Calculated properties

Task: estimate the DFT-r2SCAN result for orthorhombic Zr3N4.
Answer: mean on site force constant (Zr) 286 N/m and mean on site force constant (N) 220 N/m

Task: estimate the DFT-r2SCAN result for La4NS3Cl3 in P63mc.
Answer: mean on site force constant (La) 135 N/m, mean on site force constant (N) 160 N/m, mean on site force constant (S) 85 N/m and mean on site force constant (Cl) 54 N/m

Q: What does DFT-r2SCAN give for CuScZrSe4 in Imma, #74?
A: The mean on site force constant (Cu) is 62 N/m, the mean on site force constant (Sc) is 117 N/m, the mean on site force constant (Zr) is 134 N/m and the mean on site force constant (Se) is 116 N/m.

Task: estimate the DFT-r2SCAN result for CsSn in P-43n, #218.
Answer: mean on site force constant (Cs) 19 N/m and mean on site force constant (Sn) 76 N/m

Q: What does DFT-r2SCAN give for Sc6SbO12 in R-3?
A: The mean on site force constant (Sc) is 173 N/m, the mean on site force constant (Sb) is 524 N/m and the mean on site force constant (O) is 190 N/m.

Q: What does r2SCAN+U give for SrBiMnFeO6 in R3?
A: The mean on site force constant (Sr) is 121 N/m, the mean on site force constant (Bi) is 155 N/m, the mean on site force constant (Mn) is 417 N/m, the mean on site force constant (Fe) is 232 N/m and the mean on site force constant (O) is 164 N/m.

Q: What does DFT-r2SCAN give for Ag2Zn3F8 in C2/m, #12?
A: The mean on site force constant (Ag) is 54 N/m, the mean on site force constant (Zn) is 179 N/m and the mean on site force constant (F) is 95 N/m.

Q: What does DFT-r2SCAN give for A15 Cr3Si?
A: The mean on site force constant (Cr) is 227 N/m and the mean on site force constant (Si) is 217 N/m.

Q: What does DFT-r2SCAN give for alpha-SmB3O6?
A: The mean on site force constant (Sm) is 213 N/m, the mean on site force constant (B) is 593 N/m and the mean on site force constant (O) is 396 N/m.

Task: estimate the DFT-r2SCAN result for SrCa2SbN in P4/mmm, #123.
Answer: mean on site force constant (Sr) 97 N/m, mean on site force constant (Ca) 77 N/m, mean on site force constant (Sb) 64 N/m and mean on site force constant (N) 109 N/m

Q: What does r2SCAN+rVV10 give for UH12C8O6 in P-1?
A: The mean on site force constant (U) is 759 N/m, the mean on site force constant (H) is 223 N/m, the mean on site force constant (C) is 819 N/m and the mean on site force constant (O) is 361 N/m.

Task: estimate the r2SCAN+rVV10 result for NaBa3TaS6 in R-3c, #167.
Answer: mean on site force constant (Na) 37 N/m, mean on site force constant (Ba) 75 N/m, mean on site force constant (Ta) 178 N/m and mean on site force constant (S) 99 N/m